Formula  Symmetry  Functional  Result
potassium magnesium antimonide KMgSb  P4/nmm, no. 129  DFT-LDA  volume of the conventional unit cell (Z = 2) 176.6 Å³
cesium sodium lutetium telluride CsNaLu₂Te₄  P6₃/mmc, no. 194  r2SCAN+rVV10  volume of the unit cell 537.3 Å³; number of atoms in the cell 16